Calculated properties

1. Li2PaO3 (space group Cmmm, #65): DFT-r2SCAN Li–O nearest-neighbor distance 1.88 Å, Pa–O nearest-neighbor distance 2.26 Å
2. HfTaN (space group P3m1, #156), in the unit cell of HfZrN: DFT-HSE06 near-Fermi-level density of states (DOS, window half-width ≈ 0.2 eV) 0.216 states/eV per atom, average Fermi velocity 4.817 10⁵ m/s
3. SnB2TiO6 (space group R-3, #148): MACE-MPA-0 (machine-learned potential) elastic stiffness constant C44 28.17 GPa, Voigt-Reuss-Hill Poisson ratio ν_VRH 0.327, longitudinal acoustic velocity (polycrystalline average) 6.472 km s⁻¹, aggregate shear-wave velocity V_S 3.280 km s⁻¹, elastic-constant Debye temperature T_D 485.8 K
4. Li4AgAl (space group Immm, #71): DFT-r2SCAN Drude plasma frequency 5.43 eV, root mean square (RMS) electron velocity on the Fermi surface 7.98 ×10⁵ m/s, figure of merit ρ_0λ 14.2 ×10⁻¹⁶ Ω m², minimum plasma energy ħω_p 4.02 eV, Drude plasma energy (maximum over directions) 6.60 eV, ρ × λ (best axis) 10.3 ×10⁻¹⁶ Ω m²
5. LiTi(CO3)(PO4) (space group P2_1, #4): DFT-r2SCAN C–O nearest-neighbor distance 1.22 Å, P–O nearest-neighbor distance 1.53 Å, Li–O nearest-neighbor distance 1.91 Å, Ti–O nearest-neighbor distance 1.91 Å
6. Nb2Mn (space group I4/mmm, #139): DFT-r2SCAN reflectivity at 450 nm 65 %, reflectivity at 550 nm 66 %, reflectivity at 633 nm 64 %, reflectivity at 650 nm 64 %
7. ScZr3Sn2 (space group P-4m2, #115), neutral zirconium vacancy (8-fold site), pure-element reservoirs, 24-atom supercell: DFT-r2SCAN formation energy 1.10 eV
8. NbCoNi6 (space group C2/m, #12): DFT-r2SCAN Bader partial charge averaged over Nb sites 1.27 e, Bader partial charge averaged over Co sites 0.26 e, Bader partial charge averaged over Ni sites -0.25 e
9. Bi2O2(SO4) (space group C2/c, #15): DFT-r2SCAN single-crystal elastic constant C44 59.6 GPa, single-crystal elastic constant C55 39.7 GPa, single-crystal elastic constant C66 40.8 GPa, single-crystal elastic constant C15 -8.6 GPa, single-crystal elastic constant C25 2.6 GPa, single-crystal elastic constant C35 2.6 GPa
10. diamond cubic Si (space group Fd-3m, #227), pair made of a nitrogen interstitial defect and tellurium on a lattice site: DFT-HSE06 complex binding energy for E_F at the VBM (positive = bound) 0.45 eV, complex binding energy for E_F at midgap (positive = bound) 1.52 eV, complex binding energy for E_F at the CBM (positive = bound) 1.27 eV, complex binding energy for neutral pair from neutral constituents (positive = bound) 1.55 eV
11. BaCo2Si2O7 (space group C2/c): r2SCAN+U and HSE06 frequency of the highest polar LO mode 1037 cm^-1
12. RuAsP3 (space group P1, #1): r2SCAN+rVV10 net spin moment 0.00 μB/atom
13. Rb2Zn2AsP (space group P-6m2, #187), lithium-on-zinc substitution, 1c site (1/3, 2/3, 0), most favorable growth conditions for the defect: r2SCAN+rVV10 with HSE06 band edges formation energy ΔE_f with the Fermi level at the center of the bandgap 0.32 eV
14. Sc2HfRh3Si3 (space group Amm2, #38): DFT-r2SCAN Drude plasma frequency 3.93 eV, root mean square (RMS) electron velocity on the Fermi surface 4.38 ×10⁵ m/s, figure of merit ρ_0λ 15.3 ×10⁻¹⁶ Ω m², minimum plasma energy ħω_p 1.78 eV, Drude plasma energy (maximum over directions) 6.24 eV, ρ × λ (best axis) 6.61 ×10⁻¹⁶ Ω m²
15. Er6CoTe2 (space group Amm2): DFT-PBEsol atomic volume 24.4 A^3/atom
16. Pb2LuAl3O8 (space group Pn-3m, #224): DFT-r2SCAN rigidity modulus 52.7 GPa, Young modulus 136 GPa, Poisson's ratio σ 0.29, mass density 6.38 g cm⁻³, K 110 GPa, universal anisotropy factor A_U 0.61